Computed values

compound & symmetry & functional & volume [Å³ per atom] \\
\hline
V$_6$RuIr & Amm2, orthorhombic & r2SCAN & 13.2 \\
Y$_8$Ru & P$\bar{6}$2m, hexagonal & r2SCAN & 30.1 \\